Calculated properties

Compound; Symmetry; System; Method; Electronic DOS in a window of about ±0.4 eV centered on the Fermi energy [states/eV per atom]
Y2Pt6P; C2/m; S substituting for P, 16.7% S; GGA-PBEsol; 0.395